Calculated properties

crystal & space group & method & film extinction coefficient at 633 nm & n_film(633 nm) \\
\hline
Mg4ZnSe5 & Cmc21 & r2SCAN with the gap of HSE06, with independent particles & 0.00 & 2.23 \\